Computed values

With PET-OMAD-S (machine-learned potential), we obtain for half-Heusler LiCdP (space group F-43m, No. 216) a unit-cell volume (Z = 4) of 220.1 Å³. With PET-MAD-S 1.6 (machine-learned potential), we obtain for ZrTaSi4 (space group F222) a unit cell volume (24 atoms) of 367.1 Å³.